1. ScNi2Al (space group Fm-3m): r²SCAN unit-cell volume (Z = 4) 216.8 Å³
2. Sr₃Zn₃In₂ (space group Cmcm, orthorhombic): r²SCAN unit-cell volume 892.5 Å³, number of atoms in the cell 32
3. LiAg₇ (space group Fm-3m, cubic): r²SCAN unit-cell volume 544.3 Å³, number of atoms in the cell 32
4. Sr₄SnTe₅ (space group I4/mmm, tetragonal): r²SCAN unit-cell volume 735.2 Å³, number of formula units Z 2, volume per atom 36.76 Å³
5. Cu3AsSe4 (space group I-42m): CHGNet 0.3.0 (machine-learned potential) unit-cell volume 352.6 Å³, number of atoms in the cell 16
6. Ni₃Ga₂Ge (space group Pnma, orthorhombic): r²SCAN unit-cell volume (Z = 8) 632.2 Å³
7. Fe₃Pb (space group Pmmn, orthorhombic): r²SCAN unit-cell volume (Z = 2) 123.5 Å³
8. Ga₅B₃P₈ (space group P-4, tetragonal): r2SCAN+rVV10 unit-cell volume 264.0 Å³, number of atoms in the cell 16